ScRhIr2 (P4/mmm) by SevenNet-0 (machine-learned potential) -> unit cell volume (4 atoms) 61.34 Å³
ZrMoN (P4/nmm) by DFT-r2SCAN -> unit cell volume 80.76 Å³, number of atoms in the cell 6
Ag2Zn2AlGaTe6 (P1) by DFT-r2SCAN -> unit cell volume 360.4 Å³, number of formula units Z 1
Ca2SeCl2 (P-3m1) by r²SCAN+rVV10 -> unit cell volume (Z = 1) 132.8 Å³
CsCuS (Cmcm) by DFT-PBEsol -> unit cell volume (Z = 4) 389.6 Å³
CoAuAl3 (P3m1) by PET-OMat-S (machine-learned potential) -> unit cell volume (Z = 1) 77.49 Å³
Cu4MnSe4 (I-42m) by DFT-HSE06 -> unit cell volume 360.1 Å³, number of formula units Z 2
Pb8Ti7GeO32 (Fmm2) by DFT-HSE06 -> unit cell volume (Z = 4) 2287 Å³
Cs3Pb2CdCl9 (P-3m1) by r²SCAN+rVV10 -> unit cell volume (Z = 1) 494.7 Å³
Ca6Ni3Pd2Rh (Immm) by r²SCAN-L -> unit cell volume 492.6 Å³, number of atoms in the cell 24
Cu3F2Br4 (I4/mmm) by DFT-PBE -> unit cell volume (Z = 2) 421.6 Å³
Mg2Hg2SSe3 (P3m1) by PET-OMat-S+D3(BJ) (machine-learned potential) -> unit cell volume 214.1 Å³, number of formula units Z 1
MgRhSi (P-62m) by BLYP -> unit cell volume (9 atoms) 145.4 Å³, volume per atom 16.16 Å³
YScAuAg (F-43m) by DFT-r2SCAN -> unit cell volume 344.6 Å³, number of formula units Z 4
Eu2NiPdGa4 (Amm2) by DFT-r2SCAN -> unit cell volume (16 atoms) 315.7 Å³
CdIn2Po4 (I-4) by r²SCAN+rVV10 -> unit cell volume (Z = 2) 529.5 Å³, volume per atom 37.82 Å³
KNa7Be4I16 (Pm) by r²SCAN+rVV10 -> unit cell volume (28 atoms) 1002 Å³
SnSe2 (P2_1) by r²SCAN+SOC -> unit cell volume 406.6 Å³, number of atoms in the cell 12
MgZnSnGeO6 (R3) by rigid-ion Morse (force field) -> unit cell volume (hexagonal axes) 316.6 Å³, number of atoms in the cell 30
Co5Al6 (Immm) by DFT-r2SCAN -> unit cell volume (Z = 2) 267.3 Å³
HfRuGe (P-6m2) by DFT-r2SCAN -> unit cell volume 49.54 Å³, number of atoms in the cell 3, volume per atom 16.51 Å³
MgAgTe2 (Amm2) by DFT-r2SCAN -> unit cell volume (8 atoms) 218.9 Å³
Rb2CaThS4 (P2/m) by MACE-MPA-0 (machine-learned potential) -> unit cell volume 239.4 Å³, number of atoms in the cell 8
BaInN (P4/nmm) by optB86b-vdW -> unit cell volume 141.4 Å³, number of formula units Z 2